Computed values

DFT-HSE06 gives C4H6NiO6 (#14) a calculated VBM–CBM gap of 5.76 eV.
DFT (LDA) gives Se2S (#5) a calculated VBM–CBM gap of 1.15 eV.
DFT-r2SCAN predicts that TiMn2Ga5 (#139) has a calculated VBM–CBM gap of 0.00 eV.
GW (G₀W₀@r²SCAN) gives Li2BeSi4C8 (Imm2) a calculated VBM–CBM gap of 3.20 eV.